First-principles data

InSe (space group Pnnm) by r2SCAN+rVV10 => energy offset between the first and second valence bands 0.52 eV
Ca2MgMoO6(10-1) surface (space group No. 14), O-terminated, with O beneath by DFT-r2SCAN => displacement of surface oxygen atoms away from the middle of the slab -0.03 Å
AuInLa2Se5 (space group No. 36) by r2SCAN+rVV10 shifted to the HSE06 gap => refractive index at 589 nm for light polarized along a 3.69, b-axis refractive index at 589 nm 3.42, refractive index n_c at 589 nm 3.54
Al4Co3(0001) surface (space group No. 166), 12.8 Å thick by HSE03 => electron work function 4.4 eV